Computed values

InGaAlSb₃ [Imm2], neutral gallium-on-indium antisite, 30-atom simulation cell, with respect to the elemental phases by DFT-PBEsol => ΔE_f -0.1 eV
Cd₄S₃Se [P4̄3m], neutral sulfur-on-selenium antisite, 32-atom simulation cell, with respect to the elemental phases by DFT-PBE => ΔE_f -0.1 eV